DFT results

With r2SCAN+rVV10, we obtain for Ag$_2$HfBr$_4$Cl$_2$ (#12) an Ag$_2$HfCl$_6$–Ag$_2$HfBr$_6$ mixing energy (P$\bar{3}$1m endmembers as reference) of -2.807 meV per atom.